DFT-r2SCAN run on GeSi2Sn3 (Cm) finished: mean bond length at the Si site for 4-fold coordination = 2.560 Å